Computed values

| Crystal | Symmetry | Functional | Calculated derivative of the smallest direct gap with respect to ln V [eV] | Bulk modulus −V(∂P/∂V) [GPa] |
|---|---|---|---|---|
| hexagonal WMoSe<sub>2</sub>S<sub>2</sub> | #187 | r2SCAN+rVV10 | -1.38 | 40.3 |